Simulation summary

Compound  Symmetry  Theory  Result
intermetallic WRh3Ga2  No. 123  DFT (r2SCAN)  ΔE_hull 30 meV per atom; E_coh 5.52 eV per atom; DOS at E_F 0.44 per eV per atom; bare Sommerfeld coefficient 6.18 mJ/(mol K²); crystal density 12.63 g/cm3; formation energy with SOC -0.514 eV per atom
chromium manganese arsenide CrMnAs2  No. 58  DFT (r2SCAN)  ΔE_hull 0.0 meV per atom; E_coh 3.55 eV per atom; DOS at E_F 0.34 per eV per atom; bare Sommerfeld coefficient 3.20 mJ/(mol K²); crystal density 6.22 g/cm3
PuZnPN  No. 166  DFT (r2SCAN)  ΔE_hull 0.0 meV per atom; E_coh 4.25 eV per atom; DOS at E_F 0.58 per eV per atom; bare Sommerfeld coefficient 5.44 mJ/(mol K²); crystal density 8.91 g/cm3; formation energy with SOC -1.055 eV per atom
copper palladium rhodium oxide CuPdRh2O6  No. 65  r2SCAN+U  ΔE_hull 83 meV per atom; DOS at E_F 0.26 per eV per atom; bare Sommerfeld coefficient 6.2 mJ/(mol K²); crystal density 7.14 g/cm3
Sr2Pt4ZnGe3  P-4m2  DFT (r2SCAN)  ΔE_hull 7 meV per atom; E_coh 4.79 eV per atom; DOS at E_F 0.51 per eV per atom; bare Sommerfeld coefficient 12.0 mJ/(mol K²); crystal density 10.49 g/cm3; formation energy with SOC -0.822 eV per atom
intermetallic Mg5ZrRh6  No. 65  DFT (r2SCAN)  ΔE_hull 0.0 meV per atom; E_coh 4.54 eV per atom; DOS at E_F 0.39 per eV per atom; bare Sommerfeld coefficient 11.0 mJ/(mol K²); crystal density 7.56 g/cm3
intermetallic Au2ZnAl  No. 12  DFT (r2SCAN)  ΔE_hull 60 meV per atom; E_coh 3.24 eV per atom; DOS at E_F 0.22 per eV per atom; bare Sommerfeld coefficient 2.12 mJ/(mol K²); crystal density 12.77 g/cm3; formation energy with SOC -0.279 eV per atom
intermetallic Ba8Pd2Ag  No. 12  DFT (r2SCAN)  ΔE_hull 59 meV per atom; E_coh 2.74 eV per atom; DOS at E_F 0.66 per eV per atom; bare Sommerfeld coefficient 17.3 mJ/(mol K²); crystal density 4.18 g/cm3
MgFeIr6  P4/mmm  DFT (r2SCAN)  ΔE_hull 82 meV per atom; E_coh 6.26 eV per atom; DOS at E_F 0.83 per eV per atom; bare Sommerfeld coefficient 15.68 mJ/(mol K²); crystal density 18.13 g/cm3; formation energy with SOC -0.122 eV per atom
nickel gallium germanide Ni9GaGe2  No. 123  DFT (r2SCAN)  ΔE_hull 0.0 meV per atom; E_coh 4.63 eV per atom; DOS at E_F 0.58 per eV per atom; bare Sommerfeld coefficient 16.4 mJ/(mol K²); crystal density 9.31 g/cm3
intermetallic Ni6CuAl3  No. 11  DFT (r2SCAN)  ΔE_hull 51 meV per atom; E_coh 4.67 eV per atom; DOS at E_F 0.52 per eV per atom; bare Sommerfeld coefficient 12.4 mJ/(mol K²); crystal density 7.32 g/cm3
Ag2ZnSnTe2S2  No. 42  r2SCAN+rVV10  ΔE_hull 114 meV per atom; E_coh 3.13 eV per atom; DOS at E_F 0.05 per eV per atom; bare Sommerfeld coefficient 0.96 mJ/(mol K²); crystal density 5.57 g/cm3; formation energy with SOC -0.299 eV per atom
lanthanum platinum tin silicide La2Pt3SnSi4  No. 115  DFT (r2SCAN)  ΔE_hull 52 meV per atom; E_coh 5.67 eV per atom; DOS at E_F 0.25 per eV per atom; bare Sommerfeld coefficient 6.0 mJ/(mol K²); crystal density 9.49 g/cm3; formation energy with SOC -0.978 eV per atom
zirconium cobalt silicide ZrCo4Si2  No. 136  DFT (r2SCAN)  ΔE_hull 54 meV per atom; E_coh 5.33 eV per atom; DOS at E_F 0.71 per eV per atom; bare Sommerfeld coefficient 11.69 mJ/(mol K²); crystal density 7.19 g/cm3
intermetallic Ti4WIr  No. 164  DFT (r2SCAN)  ΔE_hull 56 meV per atom; E_coh 6.01 eV per atom; DOS at E_F 1.09 per eV per atom; bare Sommerfeld coefficient 15.42 mJ/(mol K²); crystal density 9.99 g/cm3; formation energy with SOC -0.367 eV per atom
intermetallic Ti3Pd2Zn  No. 47  DFT (r2SCAN)  ΔE_hull 45 meV per atom; E_coh 4.40 eV per atom; DOS at E_F 0.73 per eV per atom; bare Sommerfeld coefficient 10.32 mJ/(mol K²); crystal density 7.58 g/cm3